Calculated properties

| Compound | Space group | Case | Method | Remark | Result |
|---|---|---|---|---|---|
| ScCuBaS3 | No. 63 | copper antisite on the barium site (Cu_Ba), in the growth regime where the defect forms most readily | r²SCAN with HSE06 band edges | - | formation energy at the VBM for charge state 0 0.89 eV; formation energy at the VBM for charge state -1 0.92 eV |
| ordered Mg0.5Cd0.25Zn0.25S | No. 121 | lithium on the magnesium site (Li_Mg), in the growth regime where the defect forms most readily | r²SCAN with HSE06 band edges | - | formation energy at the VBM for charge state +1 0.67 eV; formation energy at the VBM for charge state 0 1.12 eV; formation energy at the VBM for charge state -1 1.99 eV |
| AlCu2BSe4 | No. 82 | vacant selenium site (Va_Se), in the growth regime where the defect forms most readily | r²SCAN with HSE06 band edges | - | formation energy at the VBM for charge state +2 1.72 eV; formation energy at the VBM for charge state +1 2.89 eV; formation energy at the VBM for charge state 0 2.62 eV; formation energy at the VBM for charge state -1 3.91 eV; formation energy at the VBM for charge state -2 5.78 eV |
| ordered Mg0.75Zn0.25Se | No. 215 | vacant magnesium site (Va_Mg), in the growth regime where the defect forms most readily | r²SCAN+rVV10 with HSE06 band edges | further charges may be stable | formation energy at the VBM for charge state +4 1.77 eV; formation energy at the VBM for charge state +3 1.12 eV; formation energy at the VBM for charge state +2 1.12 eV; formation energy at the VBM for charge state 0 2.62 eV; formation energy at the VBM for charge state -1 3.31 eV; formation energy at the VBM for charge state -2 5.22 eV |